Simulation summary

- Rh4IrAl5 (space group P4/mmm): r2SCAN unit cell volume (Z = 1) 132.4 Å³
- Ge3SnSi2N8 (space group Pm): vdW-DF-C09 unit cell volume 175.1 Å³, number of formula units Z 1
- ordered Mg0.5Zn0.5O (space group P3m1): PBEsol unit cell volume (8 atoms) 94.90 Å³, volume per atom 11.86 Å³
- Ba2ZnO3 (space group Immm): WC unit cell volume (12 atoms) 207.8 Å³
- NbRe3S4Te4 (space group R3m): r2SCAN unit cell volume (hexagonal axes, Z = 3) 808.2 Å³
- C12H8Cl2CoN4 (space group Fdd2): r2SCAN+rVV10 unit cell volume 2482 Å³, number of atoms in the cell 216
- Na3OsN3 (space group Cmc21): r2SCAN unit cell volume (Z = 4) 416.4 Å³
- Ba2TiReO6 (space group P4/mmm): r2SCANh unit cell volume 128.7 Å³, number of atoms in the cell 10
- KTlPb2Br6 (space group R3): HSE06 unit cell volume (hexagonal axes) 1177 Å³, number of atoms in the cell 30
- Ce3Pt2Sn3 (space group Cmcm): r2SCAN unit cell volume (32 atoms) 813.4 Å³, volume per atom 25.42 Å³
- SiWO5 (space group I4mm): PET-OMAD-S (machine-learned potential) unit cell volume (Z = 2) 207.0 Å³
- InPCl6 (space group P312): r2SCAN+D3(BJ) unit cell volume (8 atoms) 202.6 Å³, volume per atom 25.33 Å³
- BeCr2Se4 (space group Fd-3m): r2SCAN unit cell volume (Z = 8) 1072 Å³, volume per atom 19.15 Å³
- Zn4InHg3Al4 (space group I4mm): r2SCAN unit cell volume (24 atoms) 451.6 Å³
- V3TiRh2 (space group P4mm): MS-B86bl unit cell volume 83.55 Å³, number of atoms in the cell 6
- cadmium selenogallate (CdGa2Se4) (space group P-42m): TM unit cell volume (Z = 1) 177.7 Å³